First-principles data

TaWMo (P3m1, No. 156) was studied in DFT (r2SCAN), where its hyperbolic spectral bandwidth Δ(ħω) equals 0.00 eV and its average interband ε₂ between 800 and 2500 nm equals 38.

YCu3 (Pmmn, No. 59) was studied in DFT (r2SCAN), where its hyperbolic spectral bandwidth Δ(ħω) equals 0.00 eV and its average interband ε₂ between 800 and 2500 nm equals 45.

LaAl8 (I4/mmm) was studied in DFT (r2SCAN), where its hyperbolic spectral bandwidth Δ(ħω) equals 0.00 eV and its average interband ε₂ between 800 and 2500 nm equals 80.

Within DFT (r2SCAN), Ag7Zn5Sn (Imm2, No. 44) is found to have a hyperbolic spectral bandwidth Δ(ħω) of 0.00 eV and an average interband ε₂ between 800 and 2500 nm of 66.

Within DFT (r2SCAN), Ti2MoMn (P4/mmm) is found to have a hyperbolic spectral bandwidth Δ(ħω) of 0.00 eV and an average interband ε₂ between 800 and 2500 nm of 48.

MgPtZn (P-62m, No. 189) was studied in DFT (r2SCAN), where its hyperbolic spectral bandwidth Δ(ħω) equals 0.00 eV and its average interband ε₂ between 800 and 2500 nm equals 40.

Within DFT (r2SCAN), MgIn2Ga6 (P6/mmm, No. 191) is found to have a hyperbolic spectral bandwidth Δ(ħω) of 0.00 eV and an average interband ε₂ between 800 and 2500 nm of 77.

Within DFT (r2SCAN), LaY2Cu (P4mm, No. 99) is found to have a hyperbolic spectral bandwidth Δ(ħω) of 0.00 eV and an average interband ε₂ between 800 and 2500 nm of 38.

Within DFT (r2SCAN), Ca3AgAu2 (Cmmm, No. 65) is found to have a hyperbolic spectral bandwidth Δ(ħω) of 0.00 eV and an average interband ε₂ between 800 and 2500 nm of 4.7.

Within DFT (r2SCAN), CaLa5Ga3 (P63/mcm, No. 193) is found to have a hyperbolic spectral bandwidth Δ(ħω) of 0.00 eV and an average interband ε₂ between 800 and 2500 nm of 40.

Within DFT (r2SCAN), Y6Pd2Ag (Immm, No. 71) is found to have a hyperbolic spectral bandwidth Δ(ħω) of 0.00 eV and an average interband ε₂ between 800 and 2500 nm of 39.

Ca3Ni6GaB2 (R-3m, No. 166) was studied in DFT (r2SCAN), where its hyperbolic spectral bandwidth Δ(ħω) equals 0.00 eV and its average interband ε₂ between 800 and 2500 nm equals 36.

Within DFT (r2SCAN), In10GaSn4 (I4/m, No. 87) is found to have a hyperbolic spectral bandwidth Δ(ħω) of 0.00 eV and an average interband ε₂ between 800 and 2500 nm of 74.

Within DFT (r2SCAN), YNi2Rh3 (P6/mmm, No. 191) is found to have a hyperbolic spectral bandwidth Δ(ħω) of 0.00 eV and an average interband ε₂ between 800 and 2500 nm of 57.

YIn2Sn (I-4m2) was studied in DFT (r2SCAN), where its hyperbolic spectral bandwidth Δ(ħω) equals 0.00 eV and its average interband ε₂ between 800 and 2500 nm equals 38.

Zn13Al3 (Amm2) was studied in DFT (r2SCAN), where its hyperbolic spectral bandwidth Δ(ħω) equals 0.00 eV and its average interband ε₂ between 800 and 2500 nm equals 64.